DFT results

At the r²SCAN+SOC level, BaMgSeS (space group Pmm2, No. 25) shows a conventional cell volume (8 atoms) of 218.0 Å³.
According to r²SCAN+rVV10+SOC, AgC₂N₃ (space group Pnma, No. 62) has a conventional cell volume of 329.3 Å³ and a number of atoms in the cell of 24.